Q: What does rev-vdW-DF2 give for In3Se2 (indium selenide) (space group R-3m)?
A: The unit cell volume (hexagonal axes) is 408.0 Å³ and the number of formula units Z is 3.

Task: estimate the r2SCAN+rVV10 result for MgPdIn intermetallic (space group P4/mbm).
Answer: cell volume (Z = 4) 232.9 Å³ and volume per atom 19.41 Å³

Q: What does DFT (r2SCAN) give for CoRh2Se4 (cobalt rhodium selenide) (space group C2/m)?
A: The volume of the conventional unit cell (Z = 2) is 260.4 Å³.

Task: estimate the DFT (r2SCAN) result for PdPt2B (palladium platinum boride) (space group Cmcm).
Answer: cell volume V (16 atoms) 213.9 Å³

Q: What does DFT (r2SCAN) give for In2Zr2Se3S3 (space group Pm)?
A: The unit-cell volume is 246.6 Å³ and the number of formula units Z is 1.

Q: What does PET-MAD-S 1.6 (machine-learned potential) give for L11 PtCu (space group R-3m)?
A: The volume of the unit cell (hexagonal axes, Z = 3) is 81.62 Å³.

Task: estimate the DFT (r2SCAN) result for Sc6IrCo5 (space group Cmmm) (remark: doubtful).
Answer: cell volume (Z = 2) 376.8 Å³

Q: What does MS0 give for HfZr2SiO8 (space group I-42m)?
A: The cell volume V is 255.3 Å³, the number of formula units Z is 2 and the volume per atom is 10.64 Å³.

Q: What does DFT (r2SCAN) give for ZrTiC2 (zirconium titanium carbide) (space group Fd-3m)?
A: The unit cell volume is 743.7 Å³ and the number of formula units Z is 16.

Q: What does DFT (r2SCAN) give for thiospinel NiCo2S4?
A: The unit cell volume (Z = 8) is 804.2 Å³.

Q: What does PET-OMAD-S (machine-learned potential) give for Ba2Sr3Pd intermetallic (space group Immm)?
A: The volume of the conventional unit cell (Z = 2) is 568.4 Å³ and the volume per atom is 47.37 Å³.

Q: What does DFT (r2SCAN) give for HfNi2Be2 intermetallic (space group I4/mmm)?
A: The unit cell volume (10 atoms) is 114.9 Å³.